Simulation summary

HSE06 gives the Zn-S pair (Zn_Ga–S_As) in CuAu-I ordered InGaAs₂ (P4̄m2) (atomically ordered alloy) a total magnetic moment in charge state 0 of 0 μB.

r2SCAN+rVV10 gives Fe (110) [Im3̄m]/MoO₃ (100) [Pnma] a smallest cross-interface atomic separation of 1.94 Å and an interface dipole of -1.41 eV.

r2SCAN predicts that tetragonal MnNiZn₂ (I4/mmm) has a plasma frequency of 6.18 eV, a root-mean-square Fermi velocity of 6.32 ×10⁵ m/s, an electrical resistivity times electron MFP of 10.1 ×10⁻¹⁶ Ω m², a ħω_p,min of 5.74 eV, a maximum Drude plasma frequency of 6.98 eV and an electrical resistivity times electron mean free path (ρ·λ) for transport along the best axis of 9.06 ×10⁻¹⁶ Ω m².

PET-OMAD-S (machine-learned potential) gives Cd3ZnSe2Te2 (Amm2) (remark: without LO-TO splitting) a highest phonon wavenumber at q = 0 (without LO–TO splitting) of 181 cm-1.

PBEsol predicts that rhombohedral LiLa₂FeO₆ (R3̄) (+1.5% strain along the [0001] axis, no transverse cell relaxation) (remark: not the ground state; doubtful) has an orientationally averaged effective hole mass (harmonic average) of 1.333 m0.

r2SCAN with HSE06 band edges predicts that an O-site vacancy in monoclinic Ge(SeO₃)₂ (P2₁/c) (at (0.28, 0.16, 0.98) on a 4e lattice site) has a number of unpaired electrons per defect of charge +2 of 0.00, a number of unpaired electrons per defect of charge +1 of 1, a number of unpaired electrons per defect of charge 0 of 0.00, a number of unpaired electrons per defect of charge -1 of 1 and a number of unpaired electrons per defect of charge -2 of 0.00.

r2SCAN, at 300 K with vibrations gives orthorhombic Nb₃VNi₂ (Fmm2) a mean atomic volume at T = 300 K (r²SCAN, lattice vibrations included) of 15.08 Å³ per atom.

r2SCAN + spin-orbit coupling predicts that trigonal KGaPH (P3m1) has a r2SCAN gap with SOC of 2.30 eV.

AM05 gives rhombohedral InPbSb₂ (R3̄m) a softest optical mode frequency at q = 0 (negative if unstable) of 69.16 cm-1.

r2SCAN predicts that tetragonal V₂MoCo₉ (P4/mmm) has an average volume per atom of 11.0 Å³ per atom.

r2SCAN predicts that orthorhombic K₂S₃O₆ (Pnma) has a modulus of rigidity of 8.7 GPa, an E of 22.6 GPa, a Poisson's ratio of 0.30, a volumetric mass density of 2.34 g/cm^3, a hydrostatic bulk modulus of 17.9 GPa and an A^U of 0.54. Experimentally, it has a density of 2.308 g/cm³.

r2SCAN+rVV10 gives monoclinic CaMnCl₄ (P2/m) (remark: doubtful) an electron effective mass m* of 1.77 m0.